Computed values

When HfAu [P4/nmm, tetragonal] is calculated with HSE06, the heat of formation is -0.56 eV per atom. When CaMgPtGa [Cmc21, orthorhombic] is calculated with r²SCAN, the heat of formation is -0.79 eV per atom. We ran r²SCAN+U on Cs2Fe(CO3)2 [C2/m, monoclinic] and found that its heat of formation is -1.75 eV per atom. We ran WC on Hf2TiSiC4 [P3m1, trigonal] and found that its heat of formation is -0.12 eV per atom.